We ran DFT (r2SCAN) on Y₂SiO₄S (Pbcm) and found that its G is 68.7 GPa, its Young's modulus E is 167 GPa, its Poisson's ratio ν is 0.22, its ρ_calc is 4.48 g cm⁻³, its modulus of hydrostatic compression is 95.5 GPa and its universal anisotropy index A^U is 0.24. Measurements on Y2SiO4S (phase not stated) find a density of 4.513 g/cm³ (from X-ray cell).

When ScCrS₃ (R3̄) (at 600 K) is calculated with DFT (r2SCAN), the phonon thermal conductivity along the a axis is 4.3 W/m-K, the phonon thermal conductivity along b is 4.3 W/m-K and the κL,c is 5.2 W/m-K.

When SrCaSn2Te4 (P2/m) is calculated with HSE06 + SOC, the intrinsic thermopower at 900 K is -80 μV/K.

We ran DFT (r2SCAN) on Y₇Fe₂Te₂ (Imm2) and found that its volume dependence of the magnetic moment, ∂ln m/∂ln V is 0.82 and its modulus of hydrostatic compression is 56.9 GPa.